Computed values

1. Mn5S8 [C2/m]: PBEsol unit cell volume (Z = 2) 378.7 Å³, volume per atom 14.56 Å³
2. TmAgTe2 [R-3m]: PBEsol unit cell volume (hexagonal axes, 12 atoms) 327.4 Å³
3. Cs2LiTlCl6 [Fm-3m]: r²SCAN+D3(BJ)-ATM unit cell volume (40 atoms) 1117 Å³
4. FeCo3Pt2Ni6 [Immm]: PET-OMat-S (machine-learned potential) unit cell volume 282.9 Å³, number of atoms in the cell 24
5. ScTaPt2 [Amm2]: PBEsol unit cell volume 134.7 Å³, number of atoms in the cell 8
6. LiCa7V4O12 [P3m1]: HSE06 unit cell volume (Z = 1) 288.0 Å³
7. Sc3Fe2Cu [P4/mmm]: PBEsol unit cell volume (6 atoms) 91.04 Å³
8. NiPt [R-3m]: PBEsol unit cell volume (hexagonal axes, 6 atoms) 78.16 Å³
9. HfSeTe [P3m1]: rVV10 unit cell volume 85.70 Å³, number of formula units Z 1, volume per atom 28.57 Å³
10. TaSiC2 [Pm]: PBE unit cell volume 248.1 Å³, number of formula units Z 5, volume per atom 12.41 Å³
11. Ta2NbN3 [P-6]: PBEsol unit cell volume (6 atoms) 67.50 Å³
12. Cu16Al16TeSe16S15 [C2]: r²SCANh unit cell volume (128 atoms) 2583 Å³
13. LaPtAlSi2 [I4mm]: r2SCAN unit cell volume 190.6 Å³, number of atoms in the cell 10
14. ScCoB2 [Pnma]: r2SCAN unit cell volume 160.3 Å³, number of atoms in the cell 16, volume per atom 10.02 Å³
15. PtCo4Pd [P2/m]: PBEsol unit cell volume (6 atoms) 72.98 Å³
16. cotunnite-type CaH2 [Pnma]: PBEsol unit cell volume (Z = 4) 136.9 Å³, volume per atom 11.41 Å³
17. MnFeCo3PtNi2 [P2/m]: PBEsol unit cell volume 90.86 Å³, number of atoms in the cell 8
18. Sc4AlInN6 [Cm]: PBE unit cell volume 270.4 Å³, number of formula units Z 2, volume per atom 11.26 Å³
19. TiTa2W6 [P-31m]: EAM (force field) unit cell volume (9 atoms) 148.8 Å³
20. C5A3 (Ca5Al6O14): r2SCAN unit cell volume 1272 Å³, number of atoms in the cell 100, volume per atom 12.72 Å³
21. ordered InP0.5As0.5 [Cm]: GFN1-xTB (tight binding) unit cell volume (24 atoms) 654.1 Å³
22. L12 PdAu3 [Pm-3m]: PBE unit cell volume (Z = 1) 68.97 Å³, volume per atom 17.24 Å³
23. YAgO2 [P63/mmc]: PBEsol unit cell volume 129.1 Å³, number of atoms in the cell 8, volume per atom 16.13 Å³
24. ZrSnS2Te2 [P3m1]: rVV10 unit cell volume (6 atoms) 168.1 Å³, volume per atom 28.02 Å³
25. Mg2TeS [Cm]: HSE06 unit cell volume 442.3 Å³, number of formula units Z 4
26. Ba6RhAg2Au [P21/c]: r2SCAN unit cell volume 823.8 Å³, number of atoms in the cell 20
27. ZnInGaSe3Te [P1]: PBEsol unit cell volume 187.8 Å³, number of formula units Z 1
28. 6H-ZnS: Stillinger-Weber (force field) unit cell volume 237.0 Å³, number of formula units Z 6, volume per atom 19.75 Å³
29. MnIr4Al5 [P4/mmm]: r2SCAN unit cell volume (Z = 1) 135.1 Å³, volume per atom 13.51 Å³
30. La2Cu [I4/mcm]: PET-OMat-S (machine-learned potential) unit cell volume (Z = 4) 340.3 Å³
31. ordered ZnSe0.6Te0.4 [R3m]: HSE06 unit cell volume (hexagonal axes, 30 atoms) 763.7 Å³, volume per atom 25.46 Å³
32. SbSc3S4Te2 [Cm]: PET-MAD-S 1.6 (machine-learned potential) unit cell volume (Z = 2) 656.6 Å³